DFT results

Compound; Symmetry; Case; Theory; Work function φ [eV]
Y2Al2Ge3; C2/m; (10-1) surface; r²SCAN; 3.72